DFT results

Ag2HgSiSeS3 [Cm] by a model fitted to full electron-phonon transport (PBEsol, on bands fitted to HSE06's, with spin-orbit coupling) -> maximum n-type power factor 5.4 μW/(cm K²)